Calculated properties

I-42m Cu2HgSiTe4(110) on P63/mmc WSe2(0001) was studied in r2SCAN+rVV10, where its work of separation equals 0.21 J/m², its shortest distance across equals 2.47 Å and its interface dipole equals 0.59 eV.